First-principles data

Compound; Symmetry; System; Functional; Remark; Result
CuMo7; P4/mmm, No. 123; -; HSE06 hybrid DFT; -; mean density of states in a window of roughly ±0.2 eV centred on EF 0.663 states/eV per atom
CMgNi2Rh; P4/mmm, No. 123; -; r2SCAN meta-GGA; -; "modulus of rigidity (G) 76.5 GPa; Young's modulus E 203 GPa; Poisson's ratio (μ) 0.33; mass per unit volume 7.34 g/cm³; bulk modulus (K) 193 GPa; universal anisotropy index A^U 0.50"
CuMg2AlSe4; I-42m; -; HSE06 hybrid DFT; -; formation energy from the elements -1.10 eV atom⁻¹
CsLuO8Te3; R-3, No. 148; -; r2SCAN meta-GGA; -; "shortest Te–O distance 1.85 Å; shortest Lu–O distance 2.21 Å; shortest Cs–O distance 3.11 Å"
2H-WS2; P63/mmc; interstitial Si; HSE06 hybrid DFT; -; "charge-state transition level (+/2+) referenced to the VBM 0.90 eV; charge-state transition level (+/2+) under the CBM 0.69 eV"
R-3m Sb(0001) on Pnma Sb2S3(100); -; -; r2SCAN+rVV10; this method failed a lab check: work of separation; work per unit area to separate the interface into two free surfaces 0.253 J m-2
KNa2Sb; Fm-3m; -; r2SCAN+rVV10; -; "B/G 1.37; longitudinal elastic wave velocity (vl) 3.80 km s⁻¹; transverse sound velocity 2.31 km s⁻¹; average acoustic velocity 2.56 km s⁻¹; θ_Debye 250 K; amorphous limit of the lattice thermal conductivity 0.51 W/mK"
MnO7P2; P63/m, No. 176; -; r2SCAN+U; -; manganese site moment 2.58 Bohr magnetons
ThCr2Si2-type Ir2Si2Y; -; -; PBEsol + SOC; -; "resistivity ρa at T = 300 K 27 μΩ cm; resistivity ρc at T = 300 K 12 μΩ cm"
Cu5Ru; P4/mmm, No. 123; -; BLYP; doubtful: it includes the strain energy of another functional's geometry; formation energy from the elements 0.16 eV atom⁻¹
La2SiO5; C2/c; holes; r2SCAN + SOC; -; "Seebeck coefficient at 600 K and a carrier concentration of 1e+18 cm⁻³ 712 μV/K; Seebeck coefficient at 600 K and a carrier concentration of 1e+19 cm⁻³ 514 μV/K; Seebeck coefficient at 600 K and a carrier concentration of 1e+20 cm⁻³ 316 μV/K; Seebeck coefficient at 600 K and a carrier concentration of 1e+21 cm⁻³ 119 μV/K"
Y5InTe4; I4/m; -; r2SCAN+rVV10; -; formation energy from the elements -1.41 eV atom⁻¹
BrH12N7P2; P-1, No. 2; -; r2SCAN+rVV10; -; "distance to the convex hull 9 meV per atom; atomisation energy per atom 3.68 eV atom⁻¹; mass per unit volume 1.96 g/cm³"
F6InSbV; P3, No. 143; -; vdW-DF; -; largest on-site spin moment 2.677 Bohr magnetons
Al2As2InN; Cm, No. 8; -; r2SCAN meta-GGA; -; mean density of states in a window of roughly ±0.2 eV centred on EF 0.038 states/eV per atom
CoPPd; P4/nmm, No. 129; -; r2SCAN + SOC; The undoped crystal's own electrons and holes change the coefficient by 10 μV/K or more up to 10²¹ per cm³ at 300 K, up to 10²¹ at 600 K and up to 10²¹ at 900 K, and the second set's often at heavier doping and lower temperature too. Those values, of which some even have their sign reversed, hang on the overlap, and on giving electrons and holes the same relaxation time. r2SCAN can close a real gap. HSE06 gives these bands no gap; "Seebeck coefficient along a at zero doping and T = 300 K -41 μV/K; Seebeck coefficient along a at zero doping and T = 600 K -55 μV/K; Seebeck coefficient along a at zero doping and T = 900 K -51 μV/K; thermoelectric power of the undoped crystal parallel to the c axis at 300 K -9 μV/K; thermoelectric power of the undoped crystal parallel to the c axis at 600 K -4 μV/K; thermoelectric power of the undoped crystal parallel to the c axis at 900 K 7 μV/K"
Pt2Ta; Cmcm, No. 63; (010) surface plane; r2SCAN meta-GGA; -; surface energy γ 1.94 J m-2
P2S8Zn3; P-4n2, No. 118; (111) surface plane, top layer 4 S, then 3 Zn; r2SCAN meta-GGA; -; change in distance of the outermost S atoms from the slab midplane on relaxation 0.07 Å
NiAlAsSe; R3m; on the lattice of ZnAlAsSe; r2SCAN meta-GGA; doubtful; net magnetization 0.44 μB per atom
NiAs-type titanium monoantimonide; -; -; r2SCAN meta-GGA; -; "average second-order on-site IFC of Ti atoms 122 N/m; average second-order on-site IFC of Sb atoms 141 N/m"
La5SnGe2; I4/mcm; -; r2SCAN meta-GGA; -; Fermi-level density of states 0.86 per eV per atom
Pt2ScZr; Amm2, No. 38; -; r2SCAN meta-GGA; -; "scandium 3d occupation number per atom 1.8; occupied Sc 3d band centre relative to EF -2.52 eV; zirconium 4d occupation number per atom 2.9; occupied Zr 4d band centre relative to EF -2.72 eV; platinum 5d occupation number per atom 9.0; occupied Pt 5d band centre relative to EF -3.78 eV"
BaAgI3; C2/m; -; r2SCAN+rVV10; -; theoretical SOC-corrected minimum direct gap 3.05 eV
Cu2As on GaAs(001); -; -; r2SCAN with HSE06 band edges; this method failed its lab check; "n-type barrier height 0.86 eV; p-type barrier height 0.36 eV"